formula  space group  case  method  remark  result
LaY3O6  C2  Y on La's site, site 2a at 0 0 0, in the growth that favours it most  r2SCAN with HSE06 band edges  further charges may be stable; Its formation energy is below zero at every Fermi level, so either the crystal takes up this defect in bulk, or a competing phase that would limit it isn't listed  defect formation energy E^f for a mid-gap Fermi level -0.14 eV
24R-SiC  -  V_C defect, lattice site 3a (0 0 0.24), growth environment most favourable for its incorporation  r2SCAN with HSE06 band edges  -  defect formation energy E^f for a mid-gap Fermi level 3.42 eV
hexagonal Zr2MgC  #194  -  r2SCAN  -  EFG tensor eigenvalue Vzz for Mg -2.22 ×10²¹ V/m²; η of the EFG at Mg 0.00; Mg NQCC (absolute value) 10.7 MHz; maximum magnesium nuclear quadrupole resonance (NQR) frequency 3.21 MHz; EFG tensor eigenvalue Vzz for Zr 5.38 ×10²¹ V/m²; η of the EFG at Zr 0.00
melt-quenched amorphous Te47Se34Sb19  -  -  r2SCAN with HSE06's shift  a learned potential made the glass  refractive index n at λ = 1550 nm 4.372
monoclinic MnCa5O6  #12  -  r2SCAN+U  -  decomposition energy ΔEd (compound minus competing phases) 15 meV/atom
monoclinic AcCsGeS4  #11  -  r2SCAN+rVV10  -  energy above the ground-state hull 0.0 meV/atom; cohesive energy of the solid 4.58 eV/atom; crystallographic density Dx 4.51 g/cm^3; formation energy E_f calculated with spin–orbit coupling (SOC) -1.580 eV/atom
rhombohedral PrKTe2  #166  -  HSE06  -  undoped Seebeck coefficient at 900 K -198 μV K⁻¹
triclinic K7(P6O18)(NO3)·H2O  #1  -  r2SCAN+SOC  -  valence-band spin-splitting energy 0.00 meV; energy separation of the spin-split conduction bands 0.00 meV